First-principles data

With SevenNet-l3i5 (machine-learned potential), we obtain for Al2Cd3S5Se (No. 146) a volume of the unit cell (hexagonal axes, Z = 3) of 844.2 Å³.
Calculations on VTmO3 (No. 62) with r2SCAN yield a unit cell volume of 217.6 Å³ and a number of atoms in the cell of 20.